formula & space group & system & functional & remark & surface ionization potential [eV] \\
\hline
In1 Si1 Te3(10-11) & P-31m, #162 & Te-terminated, with In beneath, from the bulk band edges & r2SCAN+rVV10 & - & 5.37 \\
Cd1 Cu2 S4 Si1(105) & I-42m, #121 & Cu-terminated, with S and Cd beneath, from the bulk band edges & r2SCAN meta-GGA & - & 5.21 \\
ScBiSb2Se6 & Cm & sheet, 2 layers & rVV10 & doubtful & 4.96 \\
F2 Ge2 O3(01-1) & P-1, #2 & terminated by F (out of OF2), with a half layer of Ge, OF (out of OF2) and O beneath, from the bulk band edges & r2SCAN meta-GGA & - & 8.14 \\
rubidium hexafluorouranate(IV) (Rb2UF6) & Cmcm, #63 & (021) surface, F-terminated, with Rb and 3 F beneath, from the bulk band edges & r2SCAN+U & - & 4.53 \\
lead tin telluride PbSnTe2 & R3m, #160 & (10-14) surface, Te-terminated, with Sn beneath, from the bulk band edges & r2SCAN+rVV10 & - & 4.96 \\
barium calcium copper oxide BaCaCuO3 & C2/m, #12 & (100) surface, BaCaO2-terminated, with Cu2O2 beneath, from the bulk band edges & r2SCAN meta-GGA & - & 2.46 \\
bismuth tin telluride Bi4SnTe7 & P-3m1, #164 & (0001) surface, Te-terminated, with Bi, Te and Sn beneath, from the bulk band edges & r2SCAN+rVV10 & - & 5.07 \\
Mg1 Pb4 S4 Se1(100) & C2/m, #12 & t_film = 11.8 Å & DFT (PBEsol) & - & 4.34 \\
half-Heusler ZrRhSb(110) & - & - & r2SCAN meta-GGA & - & 4.09 \\
calcium copper zinc phosphide Ca2CuZn2P3 & P6_3/mmc, #194 & (0001) surface & r2SCAN+rVV10 & - & 3.89 \\
lithium aluminum chloride (LiAlCl4) & P2_1/c, #14 & (100) surface, Cl-terminated, with Li beneath, from the bulk band edges & r2SCAN meta-GGA & - & 8.25 \\
lutetium yttrium oxide LuYO3 & C2, #5 & (11-1) surface, O-terminated, with LuO, O and 2 Y beneath, from the bulk band edges & HSE06 hybrid DFT & - & 5.83 \\
lanthanum scandium chromium sulfide La2ScCrS6 & P2_1/c, #14 & (10-1) surface, S-terminated, with S and S beneath, from the bulk band edges & r2SCAN meta-GGA & - & 5.81 \\
Sb1 Sc1 Se1 Te2 & C2/m, #12 & two-dimensional crystal, thickness of 2 layers & MS1 & - & 5.23 \\
Ge1 Si2 Sn1(100) & Ama2, #40 & 12.1 Å thick hydrogen-passivated film & DFT-LDA & - & 4.34 \\
Mg2(CH2O2N)(BO3) & C2, #5 & (100) surface & r2SCAN+rVV10 & - & 6.52 \\
rhombohedral lithium titanium phosphate(01-12) & - & - & r2SCAN meta-GGA & - & 7.68 \\
As4 Cd1 Mg1 Si2(110) & I-4, #82 & As-terminated, with MgSi beneath, from the bulk band edges & r2SCAN meta-GGA & - & 5.22 \\
Ga4 N1 P2 Sb1(11-20) & P3m1, #156 & t_film = 5.7 Å & DFT (PBEsol) & - & 5.02 \\
As2 Fe2 H2 O10 Zn1(011) & P2_1/c, #14 & terminated by 0.5 H (out of OH), with a half layer of O, a half layer of Zn, a half layer of O, OH0.5 (out of OH), FeO, H, O, O, As, O, O, O, Fe and O beneath, from the bulk band edges & r2SCAN+U & - & 7.19 \\
Cd1 Ge2 P4 Zn1(001) & I-4, #82 & terminated by a half layer of P, with ZnGe beneath, from the bulk band edges & r2SCAN meta-GGA & - & 5.62 \\
In2 Si1 Te1(110) & I-42d, #122 & - & r2SCAN meta-GGA & - & 4.97 \\
LuBiO4 & C2/c & (021) surface, ending in half a plane of O over half a plane of O and O, from the bulk band edges & r2SCAN meta-GGA & - & 6.59 \\